Computed values

CaAu2Sn2 (space group P4/nmm) | r²SCAN | spectral extent of optical hyperbolicity 0.00 eV | average interband ε₂ between 800 and 2500 nm 29
TiBi4 (space group P4/mcc) | r²SCAN+rVV10 | spectral extent of optical hyperbolicity 0.00 eV | average interband ε₂ between 800 and 2500 nm 40
Ca2RhIn (space group Cm) | r²SCAN+rVV10 | spectral extent of optical hyperbolicity 0.00 eV | average interband ε₂ between 800 and 2500 nm 23
Mn2Ni3Ga (space group P-3m1) | r²SCAN | spectral extent of optical hyperbolicity 0.00 eV | average interband ε₂ between 800 and 2500 nm 18
SrRhPdSi2 (space group I-4m2) | r²SCAN | spectral extent of optical hyperbolicity 0.00 eV | average interband ε₂ between 800 and 2500 nm 31
V4Ru4Rh5 (space group I4/m) | r²SCAN | spectral extent of optical hyperbolicity 0.00 eV | average interband ε₂ between 800 and 2500 nm 83
Pt5Zn4Ga (space group P4/mmm) | r²SCAN | spectral extent of optical hyperbolicity 0.00 eV | average interband ε₂ between 800 and 2500 nm 17
Y2Rh3PtGa4 (space group P-4m2) | r²SCAN | spectral extent of optical hyperbolicity 0.00 eV | average interband ε₂ between 800 and 2500 nm 41
Y3Pd2Cu (space group P21/m) | r²SCAN | spectral extent of optical hyperbolicity 0.00 eV | average interband ε₂ between 800 and 2500 nm 38
CsAlSi (space group P4/nmm) | r²SCAN+rVV10 | spectral extent of optical hyperbolicity 0.28 eV | average interband ε₂ between 800 and 2500 nm 3.9
NbNi4Ge2 (space group P4_2/mnm) | r²SCAN | spectral extent of optical hyperbolicity 0.00 eV | average interband ε₂ between 800 and 2500 nm 48
NiAuSb2 (space group P-3m1) | r²SCAN | spectral extent of optical hyperbolicity 0.00 eV | average interband ε₂ between 800 and 2500 nm 45
SrCaPd10 (space group Pmmm) | r²SCAN | spectral extent of optical hyperbolicity 0.00 eV | average interband ε₂ between 800 and 2500 nm 38
MgZn10Ga2 (space group Fmmm) | r²SCAN | spectral extent of optical hyperbolicity 0.00 eV | average interband ε₂ between 800 and 2500 nm 112
Sc2Cu2Ga (space group P4/mbm) | r²SCAN | spectral extent of optical hyperbolicity 0.00 eV | average interband ε₂ between 800 and 2500 nm 29